cerium scandium iodide (CeSc2I6) (space group No. 12)
functional: r2SCAN+rVV10
hole mass (along b): 3.6 m_e
hole mass (at 19° from c): 15 m_e
hole mass (at 19° from the normal to the bc plane): 30 m_e

cadmium protactinium plutonium oxide (CdPaPuO6) (space group No. 102)
functional: r2SCAN+U
mean Bader basin volume (Cd): 14.7 Å³
mean Bader basin volume (Pa): 16.0 Å³
mean Bader basin volume (Pu): 15.0 Å³
mean Bader basin volume (O): 14.7 Å³

La(CN2)F (space group No. 11), at a temperature of 300 K
functional: r2SCAN meta-GGA
cubic forces at classical thermal displacements percent of harmonic: 15
four phonon percent of heat carrying phonons scattering: 13
tunnelling percent of conductivity: 9

CmZnPO (space group No. 166)
functional: r2SCAN meta-GGA
volume: 17.3 Å³ per atom

yttrium rhodium zinc silicide (YRhZnSi) (space group No. 129)
functional: r2SCAN meta-GGA
density: 6.05 g/cm³
energy above competing phases: 234 meV/atom
cohesive energy: 4.61 eV/atom
states at Fermi level: 0.38 per eV per atom

V-Ni-Pt compound VNi2Pt2 (space group No. 12)
functional: r2SCAN meta-GGA
Curie Weiss temperature: 7.5 K

scandium bismuth selenide (Sc2BiSe) (space group No. 160)
functional: r2SCAN meta-GGA
states at Fermi level with spin-orbit coupling: 0.63 per eV per atom

Y4CO2N (space group I4/mmm)
functional: r2SCAN meta-GGA
mean interband ε2 from 800 to 2500 nm: 4.1

rhenium telluride (ReTe2) (space group No. 2)
functional: r2SCAN+rVV10 and r2SCAN
electron Frohlich coupling: 0.180
electron polaron binding: 3.9 meV
electron polaron mass: 0.94 m_e
hole Frohlich coupling: 0.145
hole polaron binding: 3.1 meV
hole polaron mass: 0.58 m_e

Ca4GeS5 (space group I4)
functional: r2SCAN meta-GGA
vibrational free energy (50 K): 34 meV/atom
vibrational free energy (100 K): 31 meV/atom
vibrational free energy (200 K): 15 meV/atom
vibrational free energy (298 K): -12 meV/atom
vibrational free energy (600 K): -138 meV/atom
vibrational free energy (1000 K): -363 meV/atom

Zn2NI (space group No. 62)
functional: r2SCAN meta-GGA
field gradient Vzz (N): -0.83 ×10²¹ V/m²
field gradient's asymmetry (N): 0.25
quadrupole coupling size (N): 0.410 MHz
highest NQR line (N): 0.333 MHz
field gradient Vzz (I): -8.62 ×10²¹ V/m²
field gradient's asymmetry (I): 0.63

La2O2(CO3) (space group No. 15)
functional: r2SCAN meta-GGA
percent change of axes for 1 percent of volume (a): 0.42
percent change of axes for 1 percent of volume (b): 0.41
percent change of axes for 1 percent of volume (c): 0.19